First-principles data

Hf3ZrSi2 (space group Fmm2) by r2SCAN → absorption of a small sphere in water (400 to 700 nm) 13 μm²/μm³, absorption of a small sphere in water (700 to 1350 nm) 5.1 μm²/μm³
SBr (space group Aea2) by HSE06+D3 → lowest optical phonon at the zone centre (negative if imaginary) 16.58 cm⁻¹
YCu11Al (space group C2/m) by r2SCAN → unscreened plasma energy of free electrons 5.18 eV, least unscreened plasma energy over polarisations 4.44 eV, lowest plasmon 12.44 eV, plasmonic quality −ε1/ε2 at 633 nm 1.0, sunlight absorbed by an opaque piece 26 %, daylight through a 10 nm film 31 %
Si0.28125Ge0.59375Sn0.125/germanium heterojunction, strained to Ge (001) by HSE06 + spin-orbit coupling → electron barrier from the first layer into the second -0.0187 eV, hole barrier from the first layer into the second -0.0282 eV, calculated first layer's gap 0.763 eV, calculated second layer's gap 0.716 eV
SrCaPd4Ge2 (space group P-6m2) by r2SCAN → colour CIELAB (L*) 74, colour CIELAB (a*) 5, colour CIELAB (b*) 8, colour CIELAB (C*) 9
Ba2RuIrO6 (space group R-3m) by r2SCAN → net magnetic moment 0.00 μB/atom
Ag2HgGeO4 (space group Fmm2) by r2SCAN → absorption of a small sphere in water (400 to 700 nm) 6.5 μm²/μm³, absorption of a small sphere in water (700 to 1350 nm) 3.7 μm²/μm³
Cd7S2Se2Te3 (space group R3m), using the Hg7S2Se2Te3 cell parameters by r2SCAN → calculated smallest direct gap 0.414 eV
YScAsSe (space group R3m), neutral Y monovacancy, supercell of 52 atoms by PBEsol → density of states within about 0.4 eV of the Fermi level 0.406 states/eV per atom
La3Pd2Si2N3 (space group I4/mmm) by r2SCAN → wavelength (dip in reflectance) 630 nm, reflectance (dip in reflectance) 23 %
YZnGe2 (space group I4/mmm) by r2SCAN → interband ε2 (3 eV) 19, interband ε2 (5 eV) 8.4
K2PbZr3O8 (space group R3m) by r2SCAN → mean electron effective mass 1.90 m_e
Na3Sm2TmSe6 (space group C2/m) by r2SCAN+rVV10 → formation energy -1.98 eV/atom
CaCrB3O7 (space group Cmme), evaluated at temperature T = 600 K by r2SCAN+U → lattice thermal conductivity (a) 5.0 W/(m K), lattice thermal conductivity (b) 6.0 W/(m K), lattice thermal conductivity (c) 5.3 W/(m K)
LiNd3SiS7 (space group P63) by r2SCAN → electron density of states mass 1.3 m_e, effective density of conduction states at 300 K 3.8e+19 per cm³, distance to the next conduction band 0.50 eV, hole mass 1.0 m_e, hole density of states mass 1.5 m_e, effective density of valence states at 300 K 4.8e+19 per cm³
SbPoCl (space group P63mc) by r2SCAN+rVV10 → nearest neighbours (Sb–Cl) 2.99 Å, nearest neighbours (Sb–Po) 3.02 Å